Crystal & Space group & Method & Result \\
\hline
orthorhombic Ti$_2$CaSrO$_6$ & Cmcm, orthorhombic & r2SCAN & hydrostatic pressure coefficient of the energy gap 15.4 meV/GPa; computed band-gap deformation potential dE_g/d ln V -2.90 eV; computed direct band gap deformation potential ∂E$_g$,dir/∂ln V -2.93 eV; bulk modulus −V(∂P/∂V) 188 GPa \\
orthorhombic AuLaSrTe$_2$Se & Cmcm, orthorhombic & r2SCAN+rVV10 & hydrostatic pressure coefficient of the energy gap -10.9 meV/GPa; computed band-gap deformation potential dE_g/d ln V 0.51 eV; computed direct band gap deformation potential ∂E$_g$,dir/∂ln V 0.51 eV; bulk modulus −V(∂P/∂V) 46.8 GPa \\
Ba3Sb2O6 & P-1 & r2SCAN & hydrostatic pressure coefficient of the energy gap -40.5 meV/GPa; computed band-gap deformation potential dE_g/d ln V 1.77 eV; computed direct band gap deformation potential ∂E$_g$,dir/∂ln V 2.56 eV; bulk modulus −V(∂P/∂V) 43.6 GPa \\
LaYS3 & P21/m & r2SCAN+rVV10 & hydrostatic pressure coefficient of the energy gap -47.1 meV/GPa; computed band-gap deformation potential dE_g/d ln V 3.48 eV; computed direct band gap deformation potential ∂E$_g$,dir/∂ln V 3.48 eV; bulk modulus −V(∂P/∂V) 73.9 GPa \\
orthorhombic Ta$_2$MgN$_4$ & Cmcm, orthorhombic & r2SCAN & hydrostatic pressure coefficient of the energy gap -15.1 meV/GPa; computed band-gap deformation potential dE_g/d ln V 3.26 eV; computed direct band gap deformation potential ∂E$_g$,dir/∂ln V 2.63 eV; bulk modulus −V(∂P/∂V) 217 GPa \\
VO(SeO3)·H2O & P-1 & r2SCAN+U+rVV10 & hydrostatic pressure coefficient of the energy gap -22.3 meV/GPa; computed band-gap deformation potential dE_g/d ln V 0.95 eV; computed direct band gap deformation potential ∂E$_g$,dir/∂ln V 0.43 eV; volume scaling exponent of the magnetic moment 0.11; bulk modulus −V(∂P/∂V) 42.6 GPa \\
orthorhombic ZnSrBaO$_3$ & Cmcm, orthorhombic & r2SCAN & hydrostatic pressure coefficient of the energy gap 88.4 meV/GPa; computed band-gap deformation potential dE_g/d ln V -4.00 eV; computed direct band gap deformation potential ∂E$_g$,dir/∂ln V -4.00 eV; bulk modulus −V(∂P/∂V) 45.3 GPa \\
dolomite-type SrSnB$_2$O$_6$ & - & r2SCAN & hydrostatic pressure coefficient of the energy gap 66.1 meV/GPa; computed band-gap deformation potential dE_g/d ln V -7.28 eV; computed direct band gap deformation potential ∂E$_g$,dir/∂ln V -7.13 eV; bulk modulus −V(∂P/∂V) 110 GPa \\
SrHfSi2O7 & C2 & r2SCAN & hydrostatic pressure coefficient of the energy gap 40.7 meV/GPa; computed band-gap deformation potential dE_g/d ln V -5.70 eV; computed direct band gap deformation potential ∂E$_g$,dir/∂ln V -5.70 eV; bulk modulus −V(∂P/∂V) 140 GPa \\
Mn(BH4)2 & I41/acd & r2SCAN & hydrostatic pressure coefficient of the energy gap -92.4 meV/GPa; computed band-gap deformation potential dE_g/d ln V 2.75 eV; computed direct band gap deformation potential ∂E$_g$,dir/∂ln V 2.75 eV; volume scaling exponent of the magnetic moment 0.07; bulk modulus −V(∂P/∂V) 29.8 GPa \\
triclinic VAlO$_3$ & P$\bar{1}$, triclinic & r2SCAN+U & hydrostatic pressure coefficient of the energy gap -5.5 meV/GPa; computed band-gap deformation potential dE_g/d ln V 1.33 eV; computed direct band gap deformation potential ∂E$_g$,dir/∂ln V 1.34 eV; volume scaling exponent of the magnetic moment 0.27; bulk modulus −V(∂P/∂V) 240 GPa \\
tetragonal AlGaSb$_2$ & P$\bar{4}$m2, tetragonal & r2SCAN+rVV10 & hydrostatic pressure coefficient of the energy gap 41.9 meV/GPa; computed band-gap deformation potential dE_g/d ln V -2.38 eV; bulk modulus −V(∂P/∂V) 56.7 GPa \\